Calculated properties

According to PBEsol, PbTaNbV2O11 (R3m) has a unit cell volume (hexagonal axes) of 723.5 Å³ and a number of formula units Z of 3.

According to LDA+U, K2ZrTeO6 (Fm-3m) has a unit cell volume (Z = 4) of 504.4 Å³.

At the SCAN+rVV10 level, InAl3AsSb3 (P3m1) shows a unit cell volume of 231.1 Å³ and a number of atoms in the cell of 8.

According to SevenNet-0 (machine-learned potential), BaMgInSn2 (I-4m2) has a unit cell volume (Z = 2) of 310.6 Å³.

At the PBE+D3(BJ) level, Au3Bi3In2Sn (P3m1) shows a unit cell volume of 236.5 Å³ and a number of formula units Z of 1.

At the r2SCAN level, ScMg3Ag (Pnma) shows a unit cell volume of 427.8 Å³ and a number of atoms in the cell of 20.

At the vdW-DF2 level, YFeI (P-3m1) shows a unit cell volume of 170.9 Å³ and a number of formula units Z of 2.

According to r2SCAN, Li2TaO3 (Pc) has a unit cell volume (48 atoms) of 447.4 Å³.

According to r2SCAN+rVV10, Tl4GeCl6 (Cc) has a unit cell volume (44 atoms) of 1309 Å³.

According to optB88-vdW, Zn5S2Se2Te (I-4m2) has a unit cell volume (20 atoms) of 473.3 Å³.

According to r2SCAN, Sr3GeS (Pnma) has a unit cell volume (Z = 4) of 669.2 Å³ and a volume per atom of 33.46 Å³.

At the r2SCAN level, NaCaPdH4 (I4mm) shows a unit cell volume (Z = 2) of 159.2 Å³.

According to r2SCAN, Mg5Cr7O16 (C2221) has a unit cell volume (112 atoms) of 1156 Å³.

According to vdW-DF3-opt1, Mg3ZnO4 (P3m1) has a unit cell volume (8 atoms) of 94.86 Å³.

At the r2SCANh level, MgHg7Zn24S32 (Cm) shows a unit cell volume (128 atoms) of 2674 Å³.

According to HSEsol, ScZr2PdCu2Al3 (Amm2) has a unit cell volume of 299.3 Å³, a number of formula units Z of 2 and a volume per atom of 16.63 Å³.

At the N12 level, defect stannite ZnIn2Se4 (I-42m) shows a unit cell volume (14 atoms) of 380.4 Å³.

According to PET-OMAD-S (machine-learned potential), AgCuHgSnSe4 (I-4) has a unit cell volume of 410.2 Å³ and a number of formula units Z of 2.

According to r2SCAN+rVV10, Mg5SiSb2 (R-3m) has a unit cell volume (hexagonal axes) of 1156 Å³, a number of atoms in the cell of 48 and a volume per atom of 24.08 Å³.

According to SevenNet-l3i5 (machine-learned potential), Ag8O3F (P-3m1) has a unit cell volume (12 atoms) of 180.1 Å³.

According to r2SCAN, Y3PdGe3 (Imm2) has a unit cell volume of 310.2 Å³ and a number of atoms in the cell of 14.

At the GFN1-xTB (tight binding) level, Ga3AlN4 (Amm2) shows a unit cell volume of 204.2 Å³, a number of formula units Z of 2 and a volume per atom of 12.76 Å³.

According to HSE06+D3, hafnium disulfide (R-3m) has a unit cell volume (hexagonal axes) of 195.6 Å³, a number of formula units Z of 3 and a volume per atom of 21.73 Å³.

According to r2SCAN, TiPt8 (I4/mmm) has a unit cell volume (18 atoms) of 272.8 Å³.